- MgPtCuIn (space group F-43m): r²SCAN conventional cell volume 259.7 Å³, number of formula units Z 4